Simulation summary

Compound  Symmetry  System  Theory  Remark  Result
NiGa2S4  C2/m  -4.5% uniaxial strain along [010]  HSE06  -  maximum local spin moment 1.541 μB
Ti4Zn2CN  P-3m1, trigonal  -  r²SCAN  -  number of electrons in occupied 3d states per Ti atom 2.8; EF-referenced center of mass of the occupied Ti 3d partial DOS -2.19 eV; number of electrons in occupied 3d states per Zn atom 9.9; EF-referenced center of mass of the occupied Zn 3d partial DOS -6.88 eV; number of electrons in occupied 2p states per C atom 3.4; EF-referenced center of mass of the occupied C 2p partial DOS -3.46 eV
NaTlPuBr6  P-31c, trigonal  -  r2SCAN+rVV10  -  NV (300 K) 1.3e+19 per cm³; VB1–VB2 splitting in the spin channel of the VBM 0.21 eV; absolute VBM↑–VBM↓ separation 0.13 eV
Ba2Pt3Si5  Ibam, orthorhombic  -  r²SCAN  -  unscreened Drude plasma energy 3.14 eV; lowest principal unscreened plasma frequency 2.65 eV; lowest plasmon frequency 14.42 eV; negative of the ratio of the real to the imaginary part of the permittivity at 633 nm 0.13; opaque-surface solar absorptance α_sol 43 %; T_lum (film thickness 10 nm) 34 %
Mg2Rh5B2Sb  P4/mbm  121Sb Mössbauer spectrum  r²SCAN  -  Sb Mössbauer shift δ (w.r.t. InSb) 2.83 mm/s; Sb quadrupole interaction eQV_zz -9.23 mm/s; antimony electric field gradient (Vzz) 21.0 ×10²¹ V/m²; (Vxx − Vyy)/Vzz at the Sb site 0.00
BiSbTe3  P2/m, monoclinic  electrons as charge carriers  r2SCAN + spin-orbit coupling  The undoped crystal's own electrons and holes change the coefficient by 10 μV/K or more up to 10¹⁹ per cm³ at 300 K, up to 10¹⁹ at 600 K and up to 10²⁰ at 900 K, and the second set's often at heavier doping and lower temperature too. Those values, of which some even have their sign reversed, hang on the gap, and on giving electrons and holes the same relaxation time. r2SCAN usually makes a gap too narrow. HSE06 gives these bands a gap of 0.12 eV  Seebeck coefficient α for a doping density of 1e+19/cm³ at room temperature -190 μV K⁻¹; Seebeck coefficient α for a doping density of 1e+20/cm³ at room temperature -56 μV K⁻¹
TeSe  P1, triclinic  Cl-on-Se substitution, site 1a at 0.5 0.23 0.68  r2SCAN+rVV10 with HSE06 band edges  further charges may be stable  number of unpaired electrons per defect of charge +1 0.00; number of unpaired electrons per defect of charge 0 1
orthorhombic Sb2S3  -  S-on-Sb antisite, site 4c at 0.03 0.25 0.17, in the growth that favours it most  r2SCAN+rVV10 with HSE06 band edges  further charges may be stable  energy of formation for net charge +1 with the electron chemical potential at the VBM 0.34 eV; energy of formation for net charge -1 with the electron chemical potential at the VBM 1.50 eV